r2SCAN run on Ir1 Mg3 [P6_3/mmc, no. 194] finished: cell volume (Z = 2) = 137.4 Å³